| Formula | Symmetry | Case | Functional | Remark | Result |
|---|---|---|---|---|---|
| FeSb<sub>2</sub>F<sub>12</sub> | P-1 | - | r2SCAN+U+rVV10 | - | electron mass within layers 0.74 m_e; electron density of states mass 0.74 m_e; effective density of conduction states at 300 K 1.6e+19 per cm³; distance to the next conduction band of its spin 0.83 eV; hole mass 41 m_e; hole mass within layers 28 m_e |
| ordered ZnTe<sub>0.5</sub>Se<sub>0.5</sub> | Cm | Te monovacancy, 2a (0.68, 0, 0.54), allowed μ<sub>i</sub> giving the lowest defect ΔH<sub>f</sub> | r2SCAN+rVV10 with HSE06 band edges | further charges may be stable | formation energy with Fermi level at valence band top (charge +2) 0.71 eV; formation energy with Fermi level at valence band top (charge +1) 2.10 eV; formation energy with Fermi level at valence band top (charge 0) 2.50 eV; formation energy with Fermi level at valence band top (charge -1) 4.22 eV; formation energy with Fermi level at valence band top (charge -2) 5.75 eV; formation energy with Fermi level at valence band top (charge -3) 8.56 eV |
| CdGeAsP | P1 | - | PET-OMAD-S (machine-learned potential) | - | energy of mixing from CdGeP2 and CdGeAs2 in the Cm structure 4.282 meV/atom |
| Cr<sub>3</sub>Fe | Pm-3n | - | r²SCAN | - | nearest neighbours (Cr–Cr) 2.29 Å; nearest neighbours (Cr–Fe) 2.56 Å |
| Ra6IrPt | R3 | - | linear response in r2SCAN | - | electron-phonon coupling λ in r2SCAN 0.18 |
| EuAl<sub>2</sub>O(BO<sub>3</sub>)<sub>2</sub> | R32 | - | r²SCAN | - | net magnetic moment 0.58 μB/atom |
| LaPdGa<sub>2</sub> | R-3m | - | r²SCAN | - | plasma frequency 4.33 eV; rms Fermi velocity 5.96 ×10⁵ m/s; resistivity times mean free path 16.6 ×10⁻¹⁶ Ω m²; lowest plasma frequency 2.59 eV; highest plasma frequency 4.98 eV; resistivity times mean free path along best axis 13.0 ×10⁻¹⁶ Ω m² |
| FrK<sub>2</sub>H<sub>3</sub>(11-20) | P-3m1 | film thickness 8.3 Å | GGA-PBEsol | - | surface ionization energy 3.20 eV |